Task: estimate the MACE-MPA-0 (machine-learned potential) result for La6Bi3PSe2 in C2/m.
Answer: unit-cell volume (24 atoms) 772.4 Å³

Task: estimate the r2SCAN result for Ti₈AlGe₂ in C2/m.
Answer: unit-cell volume 365.0 Å³ and number of formula units Z 2